First-principles data

crystal & symmetry & method & remark & result & expt. \\
\hline
CaCrO4 & I41/amd & r2SCAN+rVV10 & - & crystallographic density D$_{x}$ 3.22 g cm⁻³; E$_{compound}$ − E$_{competing}$ phases -167 meV atom⁻¹; cohesive energy of the solid 5.46 eV/atom & density 3.12 g/cm³ \\
SrMgH$_{4}$ & Cmc2$_{1}$, No. 36 & optB86b-vdW & - & crystallographic density D$_{x}$ 2.61 g cm⁻³; E$_{compound}$ − E$_{competing}$ phases -3 meV atom⁻¹ & - \\
TlAlF4 & I4/mcm & DFT (PBE) & - & formation energy per atom -2.97 eV/atom & - \\
Rb$_{2}$PtP$_{2}$ & Cmcm, No. 63 & r2SCAN+rVV10 & without LO-TO splitting & maximum zone-center phonon frequency (no LO-TO splitting) 505 cm-1 & - \\